Computed values

## AlRhO3 (space group P6_3/mmc, No. 194), temperature: 300
DFT (r2SCAN) results
lattice thermal conductivity along c at 300 K by the Boltzmann equation in r2SCAN: 39.72 W/(m K)